compound & symmetry & method & result & observed \\
\hline
Na2MoCl6 & R-3 & r2SCAN+U+rVV10 shifted to the HSE06 gap & refractive index for 589 nm light polarised normal to the c axis 1.98; nc(589 nm) 2.05 & - \\
beta-Y2NCl3 & C2/m & r2SCAN shifted to the HSE06 gap & RI at 589 nm (vibration direction 22° from a) 1.97; real part of the refractive index for E ∥ b at 589 nm 2.02; n(589 nm) at 53° from c 2.03 & - \\
Au2 F12 Mg1 & P-4m2, No. 115 & r2SCAN+rVV10 shifted to the HSE06 gap & refractive index for 589 nm light polarised normal to the c axis 1.85; nc(589 nm) 1.79 & - \\
Al2 Ba1 Se4 & Cccm, No. 66 & r2SCAN+rVV10 shifted to the HSE06 gap & refractive index na at 589 nm 2.35; real part of the refractive index for E ∥ b at 589 nm 2.27; nc(589 nm) 2.28 & - \\
Sr2CrRuO6 & C2/m & r2SCAN+U shifted to the HSE06 gap & real part of the refractive index for E ∥ b at 589 nm 3.07; 589 nm index of refraction with vibration direction nearly normal to (001) 3.08; RI at 589 nm (vibration direction 6° from a) 3.09 & - \\
In2 O5 Zn2 & P63/mmc, No. 194 & r2SCAN shifted to the HSE06 gap & refractive index for 589 nm light polarised normal to the c axis 2.10; nc(589 nm) 2.06 & In2 O5 Zn2 (phase not stated): refractive index 2.4 (film, approximate value) \\
Ac2 Hg1 O8 Pu1 & P2/m, No. 10 & r2SCAN shifted to the HSE06 gap & nc(589 nm) 2.45; real part of the refractive index for E ∥ b at 589 nm 2.55; index of refraction for 589 nm light polarized perpendicular to the bc-plane 2.90 & - \\
Ba3 O9 Te2 & P63/mmc, No. 194 & r2SCAN shifted to the HSE06 gap & refractive index for 589 nm light polarised normal to the c axis 1.92; nc(589 nm) 1.91 & - \\
Dion–Jacobson layered perovskite CsBa2Nb3O10 & - & r2SCAN shifted to the HSE06 gap & refractive index for 589 nm light polarised normal to the c axis 2.13; nc(589 nm) 2.15 & - \\
TiCl2 (titanium(II) chloride) & Pc, No. 7 & r2SCAN+U+rVV10 shifted to the HSE06 gap & index of refraction for 589 nm light polarized perpendicular to the bc-plane 1.99; nc(589 nm) 2.62; real part of the refractive index for E ∥ b at 589 nm 2.74 & - \\
H2 S1 Tl2 & C2/m, No. 12 & r2SCAN+rVV10 shifted to the HSE06 gap & 589 nm index of refraction with vibration direction nearly normal to (001) 2.54; real part of the refractive index for E ∥ b at 589 nm 3.09; RI at 589 nm (vibration direction 4° from a) 3.10 & - \\
TlSb5S8 & Pc & r2SCAN+rVV10 shifted to the HSE06 gap & n(589 nm) at 18° from c 3.30; real part of the refractive index for E ∥ b at 589 nm 3.85; RI at 589 nm (vibration direction 59° from a) 3.99 & - \\
At1 F1 Ra1 & P4/nmm, No. 129 & r2SCAN+rVV10 shifted to the HSE06 gap & refractive index for 589 nm light polarised normal to the c axis 2.07; nc(589 nm) 2.06 & - \\
K6 O23 U5 V2 & P21/c, No. 14 & r2SCAN shifted to the HSE06 gap+SOC & n(589 nm) at 3° from c 1.89; index of refraction at 589 nm approximately perpendicular to the bc-plane 1.95; real part of the refractive index for E ∥ b at 589 nm 1.98 & - \\
Bi1 F4 Tl1 & P21/m, No. 11 & r2SCAN shifted to the HSE06 gap & n(589 nm) at 25° from c 1.89; RI at 589 nm (vibration direction 32° from a) 1.97; real part of the refractive index for E ∥ b at 589 nm 2.01 & - \\
Ca1 Te4 Y2 & P2/m, No. 10 & r2SCAN shifted to the HSE06 gap+SOC & n(589 nm) at 30° from c 3.03; real part of the refractive index for E ∥ b at 589 nm 3.28; RI at 589 nm (vibration direction 12° from a) 3.45 & - \\